First-principles data

compound & space group & functional & net magnetic moment [μB per formula unit] \\
\hline
Ca3MgSn3 & C2/m & r²SCAN+rVV10 & 0.00 \\